Computed values

Q: What does r2SCAN give for BaBeSiO4 (space group Cm)?
A: The ρ is 4.14 g/cm3, the energy relative to competing phases is 8 meV/atom and the atomisation energy per atom is 6.31 eV per atom.

Q: What does HSE06 give for Mg₂Ca₂As₂O (space group I4/mmm)?
A: The calculated smallest valence-to-conduction band separation at the same k-point is 1.77 eV.

Q: What does r2SCAN give for Al2O3: α-Al2O3 with 1 Cl and 1 N added, and 3 O removed, structure e13791?
A: The energy change from the start is -0.19 eV.

Q: What does VASP (PBE+U) give for C in 400 nm of Ga18In18N36, doped to 3e16 cm⁻³?
A: The Et − Ev is 0.7935 eV, the Voc is 1.20 V and the log₁₀ Jd is -14.4 A/cm².

Task: estimate the r2SCAN0 result for Ba₂LiNaF₆ (space group Fm3̄m).
Answer: average volume per atom 13.4 Å3/atom

Task: estimate the r2SCAN+U+rVV10 result for MnSr₂O₃F (space group P4/nmm).
Answer: max. atomic moment 3.15 μB, saturation magnetization 0.00 T and energy change from FM to the most stable non-FM ordering -6.5 meV per magnetic atom

Q: What does r2SCAN+U+rVV10 give for CrMnCl₄ (space group Fdd2)?
A: The average volume per atom is 22.1 Å3/atom.

Q: What does HSE06 give for bismuth telluride bromide (space group Pnma)?
A: The calculated smallest valence-to-conduction band separation at the same k-point is 1.79 eV.
Measurements on BiTeBr (P3m1) find a smallest direct gap of 0.5 eV (295 K, absorption edge).

Q: What does r2SCAN+rVV10 give for HgCsAs (space group P6₃/mmc)?
A: The average volume per atom is 34.2 Å3/atom.

Task: estimate the rev-vdW-DF2 result for ordered Zr₀.₇₅Ti₀.₂₅C (space group Pm3̄m).
Answer: density of electronic states g(E) within roughly 0.4 eV on either side of the Fermi level 0.166 states/eV per atom

Q: What does r2SCAN give for antifluorite dimagnesium silicide (-2.25% biaxial strain in the (001) plane, other dimensions held)?
A: The strain-induced change in total energy is 10.77 meV/atom and the mean biaxial stress (tension positive) is -3.804 GPa.

Task: estimate the r2SCAN result for PdKH₂ (space group Cmcm).
Answer: electrical resistivity due to phonon scattering at 300 K along the least resistive direction 24.59 μΩ cm